Task: estimate the GGA-PBEsol result for Pb4CdSe2STe2 (Cm).
Answer: unit-cell volume (40 atoms) 1134 Å³ and volume per atom 28.36 Å³

Q: What does r2SCAN+rVV10 give for BaInGeH (P3m1)?
A: The unit-cell volume (Z = 5) is 483.2 Å³.

Task: estimate the r2SCAN+rVV10 result for Sc4Nb4Sn3Ge (I4mm).
Answer: unit-cell volume 498.8 Å³, number of formula units Z 2 and volume per atom 20.78 Å³

Task: estimate the PET-OMAD-S (machine-learned potential) result for Cu7Ge (Fm-3m).
Answer: unit-cell volume 376.1 Å³, number of formula units Z 4 and volume per atom 11.75 Å³